Simulation summary

Compound; Symmetry; Method; Remark; Result
tetragonal potassium uranate (K2UO4); No. 139; r²SCAN; -; "cell volume V (Z = 2) 248.7 Å³; volume per atom 17.76 Å³"
orthorhombic HfTi2N3; No. 71; GGA-PBEsol; -; cell volume (12 atoms) 120.8 Å³
Li5BiS4; P2/m; r²SCAN+D4; -; "unit cell volume 179.0 Å³; number of formula units Z 1"
rhombohedral InGa2Al3As6; No. 146; LDA; -; unit cell volume (hexagonal axes, Z = 3) 830.6 Å³
LaSO; Cmce; MACE-MPA-0 (machine-learned potential); -; "conventional cell volume (24 atoms) 471.6 Å³; volume per atom 19.65 Å³"
orthorhombic Na3US4; No. 65; r²SCAN; -; "conventional cell volume (Z = 2) 362.4 Å³; volume per atom 22.65 Å³"
hexagonal NiAu2Tl3In3; No. 189; GGA-PBEsol; -; "conventional cell volume 194.8 Å³; number of atoms in the cell 9"
monoclinic aluminum telluride (Al2Te3); No. 9; GGA-PBEsol; -; "unit cell volume 621.5 Å³; number of formula units Z 4"
SnO2; C2221; GGA-PBE; -; "unit-cell volume 564.8 Å³; number of formula units Z 8"
Zn5HgS3Te3; P3m1; r²SCAN; -; "conventional cell volume (Z = 1) 301.0 Å³; volume per atom 25.09 Å³"
monoclinic Nb5Ru6Ga; No. 12; r²SCAN; -; "volume of the conventional unit cell 369.1 Å³; number of formula units Z 2"
tetragonal Cs2Ba3Mn2Mo3O20; No. 82; r²SCAN; -; "unit-cell volume 1084 Å³; number of atoms in the cell 60"
tetragonal CdAlInS4; No. 82; HSE06; -; "cell volume 350.7 Å³; number of atoms in the cell 14"
Cu3PS3; R3c; r²SCAN; -; volume of the conventional unit cell (hexagonal axes, Z = 6) 730.7 Å³
tetragonal digallium pentatelluride (Ga2Te5); No. 87; GGA-PBEsol; -; "unit cell volume (Z = 2) 421.9 Å³; volume per atom 30.13 Å³"
cubic Rh2TiAl; No. 225; GGA-PBEsol; -; "cell volume V (Z = 4) 221.4 Å³; volume per atom 13.84 Å³"
orthorhombic Rh7Ge; No. 25; r²SCAN; -; cell volume (Z = 1) 110.8 Å³
perovskite potassium magnesium fluoride; No. 221; r²SCAN; -; "volume of the unit cell 62.59 Å³; number of formula units Z 1; volume per atom 12.52 Å³"
omega-Nb; P6/mmm; SCAN; -; unit cell volume (3 atoms) 54.64 Å³
monoclinic Hg3In3AsP2Se3; No. 8; r²SCAN; -; "unit-cell volume (24 atoms) 669.8 Å³; volume per atom 27.91 Å³"
monoclinic Mg2Sb2O7; No. 12; HSEsol; -; volume of the conventional unit cell (Z = 2) 294.4 Å³
tetragonal SnSi2; No. 119; LDA; doubtful: it relaxed to a cell whose proportions differ from the given one's by over 8%; "cell volume V 288.1 Å³; number of formula units Z 4; volume per atom 24.01 Å³"
monoclinic TlSbTeSe; No. 8; r²SCAN+rVV10; -; "cell volume 252.0 Å³; number of formula units Z 2"
rhombohedral Sr3CaIrO6; No. 167; r²SCAN; -; "conventional cell volume (hexagonal axes) 941.8 Å³; number of formula units Z 6; volume per atom 14.27 Å³"